{"compound": "ScAlAs2", "space_group": "R-3m", "method": "DFT-PBE", "unit cell volume (hexagonal axes) [Å³]": 236.3, "number of formula units Z": 3, "volume per atom [Å³]": 19.69}
{"compound": "Cd2PbCl6", "space_group": "#162", "method": "r2SCAN+rVV10", "volume of the conventional unit cell [Å³]": 242.0, "number of atoms in the cell": 9}
{"compound": "Zn2CdMgS4", "space_group": "#8", "method": "MACE-MPA-0 (machine-learned potential)", "unit cell volume [Å³]": 358.4, "number of formula units Z": 2}
{"compound": "PtW", "space_group": "#2", "method": "EAM (force field)", "remark": "doubtful", "unit cell volume (4 atoms) [Å³]": 66.01}